Computed values

Formula	Symmetry	Case	Theory	Remark	Net spin moment (charge -4) [μB]
hexagonal La2O3	P-3m1	Ge on La's site next to N on O's site	HSE06	some electrons of Ge_La–N_O(-4) may be the host's own	0